Q: What does HSE06 hybrid DFT give for CsCuNiCl6 (C2)?
A: The computed least direct gap is 1.09 eV.

Q: What does MACE-MPA-0 (machine-learned potential) give for Sc2PBi (P6_3/mmc) (P = 0.5 GPa)?
A: The lowest optical phonon at the zone centre (negative if imaginary) is 55.63 cm⁻¹.

Q: What does r2SCAN with HSE06 band edges give for the S vacancy in Sr2Bi2O2S3 (C2/m) (4i Wyckoff site with reduced coordinates (0.37, 0, 0.29)) (remark: further charges may be stable)?
A: The emission width at 300 K (hole capture at charge 0) is 0.41 eV.

Q: What does r2SCAN with HSE06 band edges give for a Na-on-Cs substitution in beta-Cs2I4O11 (position 4e, fractional coordinates 0.12, 0.25, 0.06, with the crystal's decomposition phases as atomic reservoirs)?
A: The formation energy with Fermi level in mid gap is 0.82 eV.